Calculated properties

Sr₂MgS₂I₂ (I4/mmm, tetragonal) by MACE-MPA-0 (machine-learned potential) => conventional cell volume (14 atoms) 418.6 Å³
alpha-BaZn₂As₂ (Pnma, orthorhombic) by r2SCAN+rVV10 => conventional cell volume 456.0 Å³, number of atoms in the cell 20, volume per atom 22.80 Å³
Sn₂Nb₂O₇ (P2₁, monoclinic) by r2SCAN+rVV10 => conventional cell volume (22 atoms) 304.3 Å³
AgPd (P3m1, trigonal) by DFT-PBE => conventional cell volume (Z = 2) 65.77 Å³
Ti₂NbGe₆ (C222, orthorhombic) by PET-OMat-S (machine-learned potential) => conventional cell volume (18 atoms) 292.9 Å³
ZrMoN2 (P-6m2) by DFT-PBEsol => conventional cell volume (Z = 1) 43.62 Å³, volume per atom 10.90 Å³
AsPN₂F₄ (Cm, monoclinic) by PBEsol+D3(BJ) => conventional cell volume 214.9 Å³, number of atoms in the cell 16, volume per atom 13.43 Å³
mu-Nb6Fe7 (R-3m) by DFT (r2SCAN) => conventional cell volume (hexagonal axes, 39 atoms) 564.7 Å³
Zr2Ni3Cu3 (R32) by DFT-PBEsol => conventional cell volume (hexagonal axes) 322.5 Å³, number of atoms in the cell 24, volume per atom 13.44 Å³
ScGa₂AlO₆ (R3, rhombohedral) by DFT (LDA) => conventional cell volume (hexagonal axes) 288.3 Å³, number of atoms in the cell 30
SrAl₂ZrO₆ (I4̄2m, tetragonal) by DFT-PBEsol => conventional cell volume (20 atoms) 200.9 Å³
ZrWN₂ (P6̄m2, hexagonal) by PET-OMAD-S (machine-learned potential) => conventional cell volume (4 atoms) 43.08 Å³
InGa₄P₄Sb (R3m, rhombohedral) by DFT-PBEsol => conventional cell volume (hexagonal axes) 681.5 Å³, number of formula units Z 3
ThPtP (P6̄m2, hexagonal) by DFT-PBEsol => conventional cell volume (3 atoms) 59.43 Å³
Mn₂ReCl₇ (C2, monoclinic) by r2SCAN+rVV10 => conventional cell volume (Z = 4) 874.0 Å³
NiTa2O6 (P42/mnm) by DFT (r2SCAN) => conventional cell volume (Z = 2) 203.0 Å³
In4IBr3 (Pmm2) by HSEsol => conventional cell volume (8 atoms) 257.6 Å³
SnSi₃Ge₂C₂ (Pm, monoclinic) by PET-OMat-S (machine-learned potential) => conventional cell volume 128.5 Å³, number of atoms in the cell 8, volume per atom 16.06 Å³
CuGaSeS (Cc, monoclinic) by hybrid DFT (HSE06) => conventional cell volume (16 atoms) 327.8 Å³
Ir₄PdPt₃ (I4/mmm, tetragonal) by hybrid DFT (HSE06) => conventional cell volume 231.7 Å³, number of atoms in the cell 16
WReS₄ (P6̄m2, hexagonal) by rev-vdW-DF2 => conventional cell volume (6 atoms) 107.0 Å³, volume per atom 17.83 Å³
TiGe₃O₈ (P3₁21, trigonal) by hybrid DFT (HSE06) => conventional cell volume 547.6 Å³, number of atoms in the cell 36, volume per atom 15.21 Å³
YLF (I4₁/a, tetragonal) by hybrid DFT (HSE06) => conventional cell volume (Z = 4) 287.8 Å³, volume per atom 11.99 Å³
Ba2Zn3Si (P-6m2) by AM05 => conventional cell volume (6 atoms) 160.0 Å³
antimony trisulfide (C2/m, monoclinic) by DFT (LDA) => conventional cell volume (Z = 4) 457.3 Å³
ZnMn3Sc8O16 (P-4m2) by hybrid DFT (HSE06) => conventional cell volume (28 atoms) 341.6 Å³
Ca₂H₃AsO₆ (P6̄2m, hexagonal) by r2SCAN+D3(BJ)-ATM => conventional cell volume (12 atoms) 128.7 Å³
bismuth selenide (Pnma, orthorhombic) by PET-OMat-S+D3(BJ) (machine-learned potential) => conventional cell volume (Z = 4) 546.0 Å³
PrPd₂Ga (Pnma, orthorhombic) by DFT (r2SCAN) => conventional cell volume 310.7 Å³, number of atoms in the cell 16
W2S3Se (P3m1) by PET-OMAD-S+D3(BJ) (machine-learned potential) => conventional cell volume 102.5 Å³, number of formula units Z 1
Na₂ZnSnS₄ (I4̄2m, tetragonal) by PET-OMat-S (machine-learned potential) => conventional cell volume 409.0 Å³, number of formula units Z 2, volume per atom 25.56 Å³
Ga₂Al₄As₃Sb₃ (P3m1, trigonal) by DFT-PBEsol => conventional cell volume (Z = 1) 312.3 Å³